DFT results

orthorhombic Na$_2$Pd$_3$Sn$_5$ (Cmc2$_1$) / r2SCAN / cell volume (40 atoms) 869.2 Å³ / volume per atom 21.73 Å³
Ca2RhNi2 (Immm) / r2SCAN+rVV10 / cell volume 180.8 Å³ / number of formula units Z 2
orthorhombic Sr$_2$Pd$_2$Ga (Immm) / PBEsol / cell volume (10 atoms) 235.1 Å³
LiPd2Zn (Fm-3m) / rMS-RPBEl / cell volume 215.7 Å³ / number of formula units Z 4
orthorhombic Ta$_2$NbMoTe$_8$ (Imm2) / r2SCAN+rVV10 / cell volume 648.7 Å³ / number of atoms in the cell 24
monoclinic MgAl$_2$GeN$_4$ (Pm) / r2SCAN / cell volume (Z = 1) 88.39 Å³
monoclinic Al$_4$PAs$_3$ (Cc) / PET-OMAD-S (machine-learned potential) / cell volume 711.8 Å³ / number of formula units Z 4
15R-carborundum / MACE-MPA-0 (machine-learned potential) / cell volume (hexagonal axes, 30 atoms) 317.1 Å³